Computed values

Calculations on SrPtSi (space group #194) with r2SCAN meta-GGA yield a volume of the conventional unit cell of 139.6 Å³ and a number of formula units Z of 2.